Simulation summary

r²SCAN predicts that HfZr2TiN (P4/mmm) has an electrons per atom (filled shells, Hf 5d) of 2.8, a band centre from the Fermi level (filled shells, Hf 5d) of -1.87 eV, an electrons per atom (filled shells, Zr 4d) of 3.0, a band centre from the Fermi level (filled shells, Zr 4d) of -1.72 eV, an electrons per atom (filled shells, Ti 3d) of 2.7 and a band centre from the Fermi level (filled shells, Ti 3d) of -0.90 eV.

r²SCAN+U gives Cs2NaPuF6 (Fm-3m) an electrons per atom (filled shells, Cs 5p) of 5.9, a band centre from the valence band top (filled shells, Cs 5p) of -8.74 eV, an electrons per atom (filled shells, Pu 6d) of 1.0, a band centre from the valence band top (filled shells, Pu 6d) of -5.86 eV, an electrons per atom (filled shells, Pu 5f) of 5.2 and a band centre from the valence band top (filled shells, Pu 5f) of -0.37 eV.

r²SCAN predicts that ordered Zr2In0.5Al0.5C (P-6m2) has an electrons per atom (filled shells, Al 3p) of 2.2, a band centre from the Fermi level (filled shells, Al 3p) of -1.84 eV, an electrons per atom (filled shells, C 2p) of 3.3 and a band centre from the Fermi level (filled shells, C 2p) of -3.11 eV.

r²SCAN+U predicts that SnV2(PO4)3 (C2) has an electrons per atom (filled shells, P 3p) of 1.0, a band centre from the valence band top (filled shells, P 3p) of -6.69 eV, an electrons per atom (filled shells, O 2p) of 5.0 and a band centre from the valence band top (filled shells, O 2p) of -4.51 eV.

r²SCAN predicts that orthorhombic Ba2HoCu3O7 has an electrons per atom (filled shells, O 2p) of 5.1 and a band centre from the Fermi level (filled shells, O 2p) of -2.74 eV.

r²SCAN gives SrRh2GaSn (P4/nmm) an electrons per atom (filled shells, Rh 4d) of 8.6, a band centre from the Fermi level (filled shells, Rh 4d) of -2.44 eV, an electrons per atom (filled shells, Ga 4s) of 1.3, a band centre from the Fermi level (filled shells, Ga 4s) of -6.70 eV, an electrons per atom (filled shells, Ga 4p) of 2.0 and a band centre from the Fermi level (filled shells, Ga 4p) of -3.18 eV.

r²SCAN predicts that Sc2CoGe2 (C2/m) has an electrons per atom (filled shells, Sc 3d) of 1.9, a band centre from the Fermi level (filled shells, Sc 3d) of -2.00 eV, an electrons per atom (filled shells, Co 3d) of 7.9, a band centre from the Fermi level (filled shells, Co 3d) of -1.95 eV, an electrons per atom (filled shells, Ge 4s) of 1.4 and a band centre from the Fermi level (filled shells, Ge 4s) of -9.16 eV.

r²SCAN predicts that Hf5In2C3 (R-3m) has an electrons per atom (filled shells, Hf 5d) of 2.9, an electrons per atom (filled shells, In 5s) of 1.1, a band centre from the Fermi level (filled shells, In 5s) of -5.43 eV, an electrons per atom (filled shells, In 5p) of 2.3, a band centre from the Fermi level (filled shells, In 5p) of -2.56 eV and an electrons per atom (filled shells, C 2p) of 3.3.

r²SCAN predicts that Sc2PtSn (P21/m) has an electrons per atom (filled shells, Sn 5p) of 3.4 and a band centre from the Fermi level (filled shells, Sn 5p) of -2.75 eV.

r²SCAN+U gives LiCo2P3O10 (P21/m) an electrons per atom (filled shells, Co 3d) of 7.2, a band centre from the valence band top (filled shells, Co 3d) of -2.37 eV, an electrons per atom (filled shells, P 3p) of 1.1, a band centre from the valence band top (filled shells, P 3p) of -6.39 eV, an electrons per atom (filled shells, O 2p) of 5.1 and a band centre from the valence band top (filled shells, O 2p) of -3.90 eV.

r²SCAN+U gives MnScO3 (P21/c) an electrons per atom (filled shells, Mn 3d) of 4.9, a band centre from the valence band top (filled shells, Mn 3d) of -3.97 eV, an electrons per atom (filled shells, Sc 3d) of 1.2, a band centre from the valence band top (filled shells, Sc 3d) of -3.94 eV, an electrons per atom (filled shells, O 2p) of 5.0 and a band centre from the valence band top (filled shells, O 2p) of -3.64 eV.

r²SCAN gives Y3RhIr2Zn2In (Amm2) an electrons per atom (filled shells, Zn 3d) of 10, a band centre from the Fermi level (filled shells, Zn 3d) of -7.18 eV, an electrons per atom (filled shells, In 5s) of 1.2, a band centre from the Fermi level (filled shells, In 5s) of -6.25 eV, an electrons per atom (filled shells, In 5p) of 2.2 and a band centre from the Fermi level (filled shells, In 5p) of -3.14 eV.

r²SCAN gives BaNiAs2 (Cmcm) an electrons per atom (filled shells, Ba 5p) of 6.0, a band centre from the Fermi level (filled shells, Ba 5p) of -13.21 eV, an electrons per atom (filled shells, Ni 3d) of 8.9, a band centre from the Fermi level (filled shells, Ni 3d) of -1.84 eV, an electrons per atom (filled shells, As 4s) of 1.8 and a band centre from the Fermi level (filled shells, As 4s) of -10.88 eV.

r²SCAN gives Zr2V6Sb9 (P4/nmm) an electrons per atom (filled shells, Sb 5p) of 3.5 and a band centre from the Fermi level (filled shells, Sb 5p) of -3.31 eV.

r²SCAN predicts that PrMoO4Br (P-1) has an electrons per atom (filled shells, Pr 5d) of 1.2, a band centre from the valence band top (filled shells, Pr 5d) of -3.49 eV, an electrons per atom (filled shells, Mo 4d) of 3.4, a band centre from the valence band top (filled shells, Mo 4d) of -5.08 eV, an electrons per atom (filled shells, O 2p) of 4.7 and a band centre from the valence band top (filled shells, O 2p) of -3.41 eV.

r²SCAN gives Na2ClF (P4/nmm) an electrons per atom (filled shells, Cl 3p) of 5.8, a band centre from the valence band top (filled shells, Cl 3p) of -0.47 eV, an electrons per atom (filled shells, F 2p) of 5.8 and a band centre from the valence band top (filled shells, F 2p) of -1.80 eV.